* rhombohedral N3H12O7P in R3c: r2SCAN+rVV10 number of 2p electrons per nitrogen atom in filled states 3.6, DOS-weighted average of E − E_VBM over occupied N 2p states -7.47 eV, number of 1s electrons per hydrogen atom in filled states 0.4, DOS-weighted average of E − E_VBM over occupied H 1s states -7.28 eV, number of 3p electrons per phosphorus atom in filled states 1.1, DOS-weighted average of E − E_VBM over occupied P 3p states -4.41 eV
* Au6Zn6Ga in P6/mmm: DFT-r2SCAN number of 4p electrons per gallium atom in filled states 2.3, EF-referenced center of mass of the occupied Ga 4p partial DOS -3.81 eV